Computed values

r2SCAN+rVV10 with HSE06 band edges predicts that PbTe(110) covered by trigonal Si3N4(10-10) has a valence band step from PbTe to Si3N4 of -1.85 eV. HSE06 gives Ba2SiTe5 (#62) a calculated direct gap E_g^dir of 0.89 eV, a calculated band gap with SOC of 0.62 eV and a calculated minimum direct band gap with spin-orbit coupling of 0.85 eV. r2SCAN gives the (101) facet of V3Mo2B6 (#65) a work function φ of 4.65 eV. AFQMC predicts that BaMgO2 (P4/nmm) has a cohesive energy of 5.085 eV/atom. r2SCAN predicts that the (001) facet of SmZn2Al2 (#139) (Sm termination above Zn and, on the other side, Zn termination above 2 Al) has an average surface energy of 1.56 J/m2 and an average tensile surface stress (τ_11 + τ_22)/2 of 0.2 N/m. r2SCAN gives Ba7Pt(BO3)6 (#148) a r2SCAN gap without SOC of 3.03 eV. r2SCAN predicts that Co3Ga2Ge (#65) has a vibrational Helmholtz energy A_vib at 50 K of 33 meV per atom, a vibrational Helmholtz energy A_vib at 100 K of 31 meV per atom, a vibrational Helmholtz energy A_vib at 200 K of 15 meV per atom, a vibrational Helmholtz energy A_vib at 298 K of -12 meV per atom, a vibrational Helmholtz energy A_vib at 600 K of -136 meV per atom and a vibrational Helmholtz energy A_vib at 1000 K of -361 meV per atom. r2SCAN gives AgGa2Al9 (#123) a hyperbolic spectral bandwidth Δ(ħω) of 0.00 eV and an average imaginary part of the interband relative permittivity (800–2500 nm) of 84. r2SCAN gives BiP4O12 (#15) a C46 of -3.2 GPa. r2SCAN gives SrMoON2 (#26) an electron band mass of 0.80 mₑ. PBEsol predicts that the (100) surface of La3Cu2Sn2 (Immm) (6.6 Å film) has a work function φ of 3.40 eV. r2SCAN gives GeIrS (#14) (300 K) a 50% thermal conductivity accumulation frequency at 100 nm grain size of 86 cm-1 and a 90% thermal conductivity accumulation frequency at 100 nm grain size of 134 cm-1. r2SCAN+rVV10 gives CsLiHgTe2 (#119) a net magnetic moment μ of 0.00 μB per atom. r2SCAN predicts that CaCd2P2 (#164) has a Pugh's ductility index (B/G) of 1.64, a longitudinal speed of sound of 4.83 km s⁻¹, a transverse speed of sound of 2.80 km s⁻¹, a mean sound velocity v_m of 3.11 km s⁻¹, a Debye temperature θ_D of 328 K and a κ_min of 0.73 W m⁻¹ K⁻¹. r2SCAN predicts that ScPdB (#47) has a shear modulus of 80 GPa and an E of 205 GPa. HSE06 predicts that Lu5Y11O24 (#1) has a calculated band-gap energy of 5.58 eV. r2SCAN+rVV10 predicts that MgMoSe4 (#15) ((010) biaxial strain, ε_∥ = +3%, ε_⊥ = 0) has a mean nearest-neighbor separation of 2.457 Å, a shortest bond length from Mo to its first coordination sphere of 2.302 Å and a longest Mo bond length in the first coordination shell of 2.803 Å. r2SCAN predicts that Ti8Bi2Te (C2/m) has a Ti 3d projected DOS at the Fermi level (states/eV per Ti atom) of 0.76, a Bi 6s projected DOS at the Fermi level (states/eV per Bi atom) of 0.016, a Bi 6p projected DOS at the Fermi level (states/eV per Bi atom) of 0.064, a Te 5s projected DOS at the Fermi level (states/eV per Te atom) of 0.007 and a Te 5p projected DOS at the Fermi level (states/eV per Te atom) of 0.038. r2SCAN predicts that Y3Mg3PdSi2 (P-62m) has a cell volume per atom of 21.5 Å3/atom. r2SCAN + spin-orbit coupling gives Y5ScN6 (C2/m) (remark: The undoped crystal's own electrons and holes change the coefficient by 10 μV/K or more up to 10¹⁸ per cm³ at 600 K and up to 10¹⁹ at 900 K, and the second set's often at heavier doping and lower temperature too. Those values, of which some even have their sign reversed, hang on the gap, and on giving electrons and holes the same relaxation time. r2SCAN usually makes a gap too narrow. HSE06 gives these bands a gap of 1.05 eV) a lowest principal conductivity over scattering time at room temperature without doping of 0.00011 ×10¹⁸ per Ω m s, a lowest principal conductivity over scattering time at 600 K without doping of 0.055 ×10¹⁸ per Ω m s and a lowest principal conductivity over scattering time at 900 K without doping of 0.57 ×10¹⁸ per Ω m s. r2SCAN gives Ti6Sn2Sb (P-62m) (remark: metallic, and in good metals electrons carry most of the heat) a Pugh's ductility index (B/G) of 2.71, a longitudinal speed of sound of 5.30 km s⁻¹, a transverse speed of sound of 2.64 km s⁻¹, a mean sound velocity v_m of 2.96 km s⁻¹, a Debye temperature θ_D of 330 K and a κ_min of 0.83 W m⁻¹ K⁻¹. r2SCAN+rVV10 gives Pd2SnBi2 (#12) a density of 11.03 g/cm^3, a formation energy ΔE_cp relative to the most competing phases of 47 meV per atom, a cohesive energy of 3.79 eV/atom and a N(E_F) of 0.41 per eV per atom. PBEsol predicts that Sn5GeSi4C2 (#8) (+2% biaxial strain parallel to (001)) has an energy relative to the unstrained structure of 9.218 meV per atom and an avg. in-plane stress (+ = tension) of 3.314 GPa. r2SCAN with HSE06 band edges predicts that Fe at the Sn position (FeSn) in ZnSn2O5 (#63) (remark: further charges may be stable) has a number of unpaired electrons per defect of charge +1 of 3, a number of unpaired electrons per defect of charge 0 of 4 and a number of unpaired electrons per defect of charge -1 of 5.